FeCH3PO3·H2O (space group P21) by HSE06 → calculated band gap 4.11 eV
Pt1 Ti2 (space group C2/m) by SOGGA → volume 15.4 Å³/atom
orthorhombic GeS2 (space group Fdd2), F on S's site, site 16b at 0.09 0.27 0.41 by r2SCAN+rVV10 with HSE06 band edges → emission width at 300 K (hole capture at charge 0) 0.54 eV
Ga1 In1 P1 Sb1 (space group R3m) by HSE06 → energy of formation -0.22 eV/atom
Cd1 P4 Si2 Zn1 (space group I-4) by r2SCAN+SOC → undoped conductivity over relaxation time (a, 900 K) 0.00026 ×10¹⁸ per Ω m s, undoped conductivity over relaxation time (c, 900 K) 0.00023 ×10¹⁸ per Ω m s
ZnP3 (space group Pmmn) by r2SCAN → elastic constant (C11) 228 GPa, elastic constant (C12) 16.2 GPa, elastic constant (C13) 46.4 GPa, elastic constant (C22) 178 GPa, elastic constant (C23) 48.3 GPa, elastic constant (C33) 104 GPa
Sr2CoGa6 (space group C2/m) by r2SCAN → log moment slope with log volume 1.92, hydrostatic bulk modulus 41.9 GPa
C2H8NO3P (space group P212121) by r2SCAN+rVV10 → field gradient Vzz (P) 3.33 ×10²¹ V/m², field gradient's asymmetry (P) 0.36, field gradient Vzz (N) 2.90 ×10²¹ V/m², field gradient's asymmetry (N) 0.05, quadrupole coupling size (N) 1.43 MHz, highest NQR line (N) 1.09 MHz